compound & symmetry & theory & result \\
\hline
LuRu & Pm-3m, cubic & PBEsol with the coupling to phonons & Sommerfeld coefficient 6.37 mJ/(mol K²) \\
KCd4As3 & R-3m, rhombohedral & r2SCAN meta-GGA & heat of formation -0.4 eV atom⁻¹ \\